formula; space group; system; functional; remark; magnetic moment [μB per atom]; measured
ThRu3B2; P6/mmm; -; r2SCAN; -; 0.00; -
MgSnTeO6; P312; -; PBE; -; 0.00; -
Ti2GeC MAX phase; P63/mmc; -; PBEsol; -; 0.00; -
Ga(NH₃)F₃; Aem2; -; HSE06+D3; -; 0.00; -
lithium cobalt aluminum silicide Li₂CoAl₂Si; P3m1; -; r2SCAN; -; 0.00; -
LiSr₂Rh intermetallic; Fm-3m; -; r2SCAN; -; 0.00; -
Na₂TiTeO₆; R3; -; HSE06; -; 0.00; -
manganese diselenide(001) surface; Pa-3; 5.8 Å film; LDA; not the ground state; 1.00; -
rhombohedral BFO; -; -; HSE06+D3; -; 0.00; BiFeO3 (perovskite): saturation moment per atom 0.01 μB (in a saturating field, 5 K, weak ferromagnetism of canted antiferromagnet, epitaxial film, SQUID magnetometry)
D022 vanadium trialuminide; I4/mmm; -; r2SCAN; -; 0.00; -
calcium nickel oxide CaNiO₃; C2/m; -; r²SCAN+U; -; 0.00; -
lithium nickel tin oxide Li₂NiSnO₄; P2/m; -; r²SCAN+U; -; 0.00; -
sodium silver tantalum sulfide NaAg₂TaS₄; Fmm2; -; r²SCAN+rVV10; -; 0.00; -
Na₂Mn₂OS₂; I4/mmm; -; r²SCAN+rVV10; -; 0.00; -
CsLiPb₂ intermetallic; Fd-3m; -; PBE; -; 0.00; -
LuAgOSe; Pmn2₁; -; r²SCAN+rVV10; -; 0.00; -